Calculated properties

Crystal & Symmetry & Theory & Energy of formation [eV per atom] \\
\hline
BaPb$_2$As$_2$ & P$\bar{3}$m1, no. 164 & DFT (PBE) & -0.43 \\